First-principles data

A neutral selenium antisite on the scandium site (SeSc) (site 1 of 2) in AsSb3Sc6Se2 [C2/m] (36 atoms per supercell, pure elements as reference) was studied in DFT-LDA (remark: doubtful: it includes the strain energy of another functional's geometry), where its E_form equals 3.2 eV.
Within r2SCAN meta-GGA, LuO4W [P2/c] (under 20 GPa) is found to have a lowest optical phonon frequency at Γ (imaginary shown as negative) of 112.6 cm^-1.
Al4O11Pu4 [Pm] was studied in r2SCAN meta-GGA, where its net magnetic moment μ equals 0.0 μ_B/atom.
InNiZn2 [Cmcm] was studied in r2SCAN meta-GGA, where its volume-normalized absorption cross section of a small nanosphere in water (400–700 nm) equals 11 μm²/μm³ and its volume-normalized absorption cross section of a small nanosphere in water (700–1350 nm) equals 3.8 μm²/μm³.
Within DFT (PBEsol), HfNiRuV [P4mm] (fixed HfTiRuNi cell) is found to have a DOS within ~0.2 eV of E_F of 1.098 states/eV per atom, a Fermi-surface average of v_F of 2.096 10⁵ m/s, a spin polarization around the Fermi energy of -3.40 % and a highest spin moment of any atom of 0.553 μB.
MgO7Se2 [P-1] (T = 300 K) was studied in r2SCAN meta-GGA, where its C_V per unit volume equals 1.97 MJ/(m³ K).
Within r2SCAN meta-GGA, the (010) face of B6Ta5 [Cmmm] is found to have a specific surface energy of 3.2 J/m^2.
Within HSE06 hybrid DFT, substitutional nitrogen on the sulfur site (NS) in tetragonal silver indium sulfide is found to have a zero-phonon transition energy for electron capture by the q = 0 defect of 0.85 eV, a relaxation energy E_rel (electron capture, initial charge 0) of 0.29 eV, an average vibrational quantum for electron capture by a centre of charge 0 of 31 meV, a Huang–Rhys factor (lower bound) for electron capture in the 0 charge state of 9.4, a classical energy barrier to non-radiative electron capture by the defect in charge state 0 of 0.28 eV and a luminescence peak if a centre of charge 0 captures an electron radiatively of 0.57 eV.
Ag2O12SrV4 [P4/nbm] was studied in r2SCAN with spin–orbit coupling, where its VB spin splitting equals 0.00 meV, its valence-band spin-splitting coefficient α equals 0.00 eV Å, its conduction-band spin splitting equals 0.00 meV and its SOC-induced spin-splitting parameter α (conduction band) equals 0.00 eV Å.
Rh2Se [Cmcm] was studied in r2SCAN+rVV10, where its 450 nm reflectance equals 61 %, its 550 nm reflectance equals 56 %, its 633 nm reflectance equals 57 % and its 650 nm reflectance equals 58 %.
The (100) face of AlZnZr2 [I4/mmm] (10.7 Å thick layer) was studied in r2SCAN meta-GGA, where its specific surface energy equals 1.7 J/m^2.
Within r2SCAN meta-GGA, KO3PdPr [C2/m] is found to have a Fröhlich coupling constant α for electrons of 2.31, a polaronic binding energy of a conduction electron of 111 meV, a polaron mass for electrons of 1.3 m₀ and an average longitudinal optical (LO) phonon energy of 46 meV.
the barium sulfide (100)/Rb2P3 (011) heterojunction was studied in r2SCAN+rVV10 with HSE06 band edges, where its VBO (BaS − Rb2P3) equals -1.65 eV and its CBO (BaS − Rb2P3) equals 0.06 eV.
C4H8N2O3 [P21/c] was studied in HSE06 hybrid DFT, where its calculated electronic band gap equals 6.0 eV.
Within rVV10, Sr2TeI2 [R-3m] is found to have a lowest optical phonon frequency at Γ (imaginary shown as negative) of 45.75 cm^-1.
ErPd2Si2 [I4/mmm] was studied in r2SCAN meta-GGA, where its interband imaginary permittivity ε″ at 0.5 eV equals 34, its interband imaginary permittivity ε″ at 0.75 eV equals 34, its interband imaginary permittivity ε″ at 1 eV equals 31, its interband imaginary permittivity ε″ at 1.25 eV equals 21, its interband imaginary permittivity ε″ at 1.5 eV equals 15 and its interband imaginary permittivity ε″ at 2 eV equals 11.
Within r2SCAN meta-GGA, MgS4Zn3 [P-43m] is found to have a net magnetic moment μ of 0.0 μ_B/atom.
TiGeO4 [I-4m2] was studied in r2SCAN meta-GGA, where its frequency of the most intense IR-active phonon equals 522 cm^-1, its intensity of the strongest IR band equals 4000 km/mol, its total IR intensity equals 8211 km/mol and its highest polar longitudinal optical phonon frequency equals 846 cm^-1.
BaNi(CO3)2 [R-3] was studied in HSE06 hybrid DFT, where its calculated minimum vertical gap between the valence and conduction bands equals 5.27 eV.
Within r2SCAN meta-GGA, Ca2Ga3Pt4Zr [P-4m2] is found to have a Drude plasma energy ħΩ_p of 2.80 eV, a root-mean-square Fermi velocity of 3.43 ×10⁵ m/s, a ρλ of 22.9 ×10⁻¹⁶ Ω m², a minimum plasma frequency of 1.82 eV, a max. plasma freq. of 3.18 eV and a ρλ product along the best axis of 17.5 ×10⁻¹⁶ Ω m².
Within r2SCAN meta-GGA, Sn3Zr5 [P63/mcm] is found to have a d_NN(Zr–Zr) of 2.90 angstrom and a closest Zr–Sn contact distance of 2.92 angstrom.
Y2NiAg [P21/m] was studied in r2SCAN meta-GGA, where its resistivity × MFP, worst axis equals 27.1 ×10⁻¹⁶ Ω m².
Ag3Ca4Sn [R-3m] was studied in r2SCAN meta-GGA (remark: metallic, and in good metals electrons carry most of the heat), where its ratio of bulk to shear moduli (K/G) equals 1.78, its longitudinal sound velocity equals 3.84 km s⁻¹, its transverse speed of sound equals 2.18 km s⁻¹, its average sound velocity equals 2.42 km s⁻¹, its Debye temperature T_D equals 244 K and its κ_ph,min equals 0.52 W m⁻¹ K⁻¹.
Within PET-OMat-S (machine-learned potential), AsCd2Ge2P3 [C2] is found to have a volume of 24 Å³/atom.